Calculations on Co2ZnGa2 (P4/mbm) with r2SCAN yield a Drude plasma frequency of 3.63 eV, a r.m.s. Fermi speed of 5.40 ×10⁵ m/s, a product of electrical resistivity ρ and carrier mean free path λ of 23.9 ×10⁻¹⁶ Ω m², an ωp,min of 3.40 eV, a plasma frequency along the direction where it is highest of 4.07 eV and a ρ0λ along the best axis of 18.8 ×10⁻¹⁶ Ω m².
With r2SCAN, we obtain for YAu4Zn3 (R-3m) a Drude plasma frequency of 6.32 eV, a r.m.s. Fermi speed of 8.73 ×10⁵ m/s, a product of electrical resistivity ρ and carrier mean free path λ of 11.3 ×10⁻¹⁶ Ω m², an ωp,min of 4.86 eV, a plasma frequency along the direction where it is highest of 6.94 eV and a ρ0λ along the best axis of 9.70 ×10⁻¹⁶ Ω m².
Calculations on Sc4RuPt3 (I4/mmm) with r2SCAN yield a Drude plasma frequency of 5.11 eV, a r.m.s. Fermi speed of 6.33 ×10⁵ m/s, a product of electrical resistivity ρ and carrier mean free path λ of 12.8 ×10⁻¹⁶ Ω m², an ωp,min of 4.54 eV, a plasma frequency along the direction where it is highest of 6.09 eV and a ρ0λ along the best axis of 9.54 ×10⁻¹⁶ Ω m².
Calculations on C14 NdOs2 with r2SCAN yield a Drude plasma frequency of 3.86 eV, a r.m.s. Fermi speed of 3.26 ×10⁵ m/s, a product of electrical resistivity ρ and carrier mean free path λ of 11.6 ×10⁻¹⁶ Ω m², an ωp,min of 3.84 eV, a plasma frequency along the direction where it is highest of 3.90 eV and a ρ0λ along the best axis of 10.8 ×10⁻¹⁶ Ω m².
Calculations on Hf2IrB2 (P4/mbm) with r2SCAN yield a Drude plasma frequency of 4.30 eV, a r.m.s. Fermi speed of 5.11 ×10⁵ m/s, a product of electrical resistivity ρ and carrier mean free path λ of 14.3 ×10⁻¹⁶ Ω m², an ωp,min of 3.23 eV, a plasma frequency along the direction where it is highest of 5.89 eV and a ρ0λ along the best axis of 7.98 ×10⁻¹⁶ Ω m².
Calculations on Mn2CoRu (Imm2) with r2SCAN yield a Drude plasma frequency of 2.38 eV, a r.m.s. Fermi speed of 2.53 ×10⁵ m/s, a product of electrical resistivity ρ and carrier mean free path λ of 24.8 ×10⁻¹⁶ Ω m², an ωp,min of 1.85 eV, a plasma frequency along the direction where it is highest of 2.95 eV and a ρ0λ along the best axis of 16.2 ×10⁻¹⁶ Ω m².
With r2SCAN, we obtain for rock-salt InP (Fm-3m) a Drude plasma frequency of 6.28 eV, a r.m.s. Fermi speed of 7.47 ×10⁵ m/s and a product of electrical resistivity ρ and carrier mean free path λ of 10.4 ×10⁻¹⁶ Ω m².
Calculations on BaMg3Ag (P21/m) with r2SCAN yield a Drude plasma frequency of 3.55 eV, a r.m.s. Fermi speed of 5.29 ×10⁵ m/s, a product of electrical resistivity ρ and carrier mean free path λ of 22.3 ×10⁻¹⁶ Ω m², an ωp,min of 3.47 eV, a plasma frequency along the direction where it is highest of 3.64 eV and a ρ0λ along the best axis of 21.6 ×10⁻¹⁶ Ω m².